Calculated properties

Within LDA, ScRhPt2 in P4/mmm (ε = +2% along [100], all other strain components zero) is found to have an electronic DOS in a window of about ±0.2 eV centered on the Fermi energy of 0.892 states/eV per atom and an average Fermi velocity of 4.024 10⁵ m/s.
Within PBEsol, WRu3Si4 in R3 (shear strain of +2.25% between the [11-20] and [1-100] directions) is found to have an electronic DOS in a window of about ±0.2 eV centered on the Fermi energy of 0.572 states/eV per atom, a strain energy of 2.542 meV/atom and a shearing stress of 2.709 GPa.
Within LDA, Zr2CuGe in P4/mmm (fixed Ti2CuGe cell) is found to have an electronic DOS in a window of about ±0.2 eV centered on the Fermi energy of 0.659 states/eV per atom.
Within PBEsol, V2Cu in Fmmm ((001) biaxial strain, ε = +2.4%) (remark: doubtful: the k-mesh, or the interpolation on it, may be too coarse) is found to have an electronic DOS in a window of about ±0.2 eV centered on the Fermi energy of 0.886 states/eV per atom.
Within MS-B86bl, TaPd in P4/nmm (+1.6% uniaxial strain along [100]) is found to have an electronic DOS in a window of about ±0.2 eV centered on the Fermi energy of 0.523 states/eV per atom, an average Fermi velocity of 4.636 10⁵ m/s, a strain energy of 1.487 meV/atom and a uniaxial stress (+ tensile, − compressive) of 1.734 GPa.
Within WC, CuAl3 in Pm-3m (fixed TiAl3 cell) is found to have an electronic DOS in a window of about ±0.2 eV centered on the Fermi energy of 0.362 states/eV per atom and an average Fermi velocity of 12.22 10⁵ m/s.
Within r2SCAN, Sr4Zn3Si in Pmm2 is found to have an electronic DOS in a window of about ±0.2 eV centered on the Fermi energy of 0.682 states/eV per atom.
Ta2AgGa5 in P4/mmm (fixed Ta2AgAl5 cell) was studied in BEEF-vdW, where its electronic DOS in a window of about ±0.2 eV centered on the Fermi energy equals 0.480 states/eV per atom.
Sc3Zn2Ga in P-3m1 (+1.6% biaxial strain parallel to (0001), zero out-of-plane strain) was studied in LDA, where its electronic DOS in a window of about ±0.2 eV centered on the Fermi energy equals 0.846 states/eV per atom.
Ni2AgIn3 in Cmmm was studied in HISS, where its electronic DOS in a window of about ±0.2 eV centered on the Fermi energy equals 0.332 states/eV per atom.
LaPtSiN in P4/nmm was studied in HISS, where its electronic DOS in a window of about ±0.2 eV centered on the Fermi energy equals 0.267 states/eV per atom.
Ba5Sr2 (11-20) in R-3m (slab thickness = 3.4 Å) was studied in r2SCAN+D4, where its electronic DOS in a window of about ±0.2 eV centered on the Fermi energy equals 2.546 states/eV per atom.